{"formula": "Co60Y22Fe18 amorphous alloy", "xc": "r2SCAN", "remark": "a learned potential made the glass", "harmonic cV at 100 K [kJ/(kg K)]": 0.241, "harmonic cV at 150 K [kJ/(kg K)]": 0.306, "harmonic cV at 200 K [kJ/(kg K)]": 0.336, "harmonic cV at 250 K [kJ/(kg K)]": 0.352, "harmonic cV at 300 K [kJ/(kg K)]": 0.361, "harmonic cV at 400 K [kJ/(kg K)]": 0.371}